First-principles data

crystal & space group & functional & first-order pressure coefficient of the electronic gap [meV/GPa] & calculated volumetric deformation potential of the energy gap [eV] & calculated logarithmic volume derivative of the minimum direct bandgap [eV] & inverse volume compressibility [GPa] \\
\hline
triclinic C$_{16}$H$_{16}$CuN$_{2}$O$_{5}$ & #2 & r2SCAN+rVV10 & -5.3 & 0.07 & 0.12 & 13.5 \\
trigonal Ge$_{3}$Te$_{2}$Se & #164 & r2SCAN+rVV10 & -76.3 & 4.49 & 4.49 & 58.8 \\
rhombohedral Sr$_{3}$Ca$_{3}$TiS$_{8}$ (strontium calcium titanium sulfide) & #166 & r2SCAN+rVV10 & -11.7 & 0.64 & 0.64 & 54.6 \\
triclinic BaZnSn$_{2}$F$_{8}$ (barium zinc tin fluoride) & #2 & r2SCAN+rVV10 & -109 & 3.64 & 3.04 & 33.3 \\